Formula  Symmetry  Method  Result
ScAl3C3(0001)/zinc oxide (0001)A stack  -  r²SCAN+rVV10  work of separation W_sep 4.14 J m-2; minimum atom–atom distance between film and substrate 1.99 Å; interface dipole -1.62 eV
PbHgSSe  P3m1  HSE06  theoretical bandgap 1.45 eV